Calculated properties

formula & space group & theory & result \\
\hline
LaVN₃ & P1, #1 & r2SCAN meta-GGA & single-crystal elastic constant C11 279 GPa; single-crystal elastic constant C12 106 GPa; single-crystal elastic constant C13 87.9 GPa; single-crystal elastic constant C22 216 GPa; single-crystal elastic constant C23 76.8 GPa; single-crystal elastic constant C33 266 GPa \\
SrCa(O₂)₂ & C2/m, #12 & r2SCAN meta-GGA & single-crystal elastic constant C46 10.0 GPa \\
Ca₂CuAl₂ & Immm, #71 & r2SCAN meta-GGA & single-crystal elastic constant C11 119 GPa; single-crystal elastic constant C12 28.3 GPa; single-crystal elastic constant C13 14.0 GPa; single-crystal elastic constant C22 91.2 GPa; single-crystal elastic constant C23 21.2 GPa; single-crystal elastic constant C33 105 GPa \\
AgN₃O₄ & Pbca, #61 & r2SCAN meta-GGA & single-crystal elastic constant C44 10.1 GPa; single-crystal elastic constant C55 5.4 GPa; single-crystal elastic constant C66 5.6 GPa \\
AlH₅C₆OCl₂ & P1̄, #2 & r²SCAN+rVV10 & single-crystal elastic constant C11 19.4 GPa; single-crystal elastic constant C12 5.2 GPa; single-crystal elastic constant C13 4.2 GPa; single-crystal elastic constant C22 21.9 GPa; single-crystal elastic constant C23 11.2 GPa; single-crystal elastic constant C33 25.2 GPa \\
FeRh₅Zn₂ & I4/mmm, #139 & r2SCAN meta-GGA & single-crystal elastic constant C11 314 GPa; single-crystal elastic constant C12 154 GPa; single-crystal elastic constant C13 185 GPa; single-crystal elastic constant C33 265 GPa; single-crystal elastic constant C44 136 GPa; single-crystal elastic constant C66 122 GPa \\
La5Ni6In11 & Cmmm & r2SCAN meta-GGA & single-crystal elastic constant C44 47.6 GPa; single-crystal elastic constant C55 39.9 GPa; single-crystal elastic constant C66 39.0 GPa \\
Ti₂Mn₂RhIrGe₂ & P4̄m2, #115 & r2SCAN meta-GGA & single-crystal elastic constant C11 388 GPa; single-crystal elastic constant C12 151 GPa; single-crystal elastic constant C13 153 GPa; single-crystal elastic constant C33 386 GPa; single-crystal elastic constant C44 118 GPa; single-crystal elastic constant C66 116 GPa \\
MnGa₂Se₂S₂ & C2, #5 & r2SCAN meta-GGA & single-crystal elastic constant C46 -0.1 GPa \\
Bi(SO₄)F & C2/m, #12 & r2SCAN meta-GGA & single-crystal elastic constant C11 97.9 GPa; single-crystal elastic constant C12 28.9 GPa; single-crystal elastic constant C13 41.2 GPa; single-crystal elastic constant C22 180 GPa; single-crystal elastic constant C23 37.5 GPa; single-crystal elastic constant C33 134 GPa \\
Cs₂Li₂PaTe₄ & C2/m, #12 & r²SCAN+rVV10 & single-crystal elastic constant C44 12.0 GPa; single-crystal elastic constant C55 14.7 GPa; single-crystal elastic constant C66 18.2 GPa; single-crystal elastic constant C15 0.2 GPa; single-crystal elastic constant C25 0.1 GPa; single-crystal elastic constant C35 2.7 GPa \\
ZrCoC & P6̄2m, #189 & r2SCAN meta-GGA & single-crystal elastic constant C11 378 GPa; single-crystal elastic constant C12 147 GPa; single-crystal elastic constant C13 165 GPa; single-crystal elastic constant C33 411 GPa; single-crystal elastic constant C44 157 GPa \\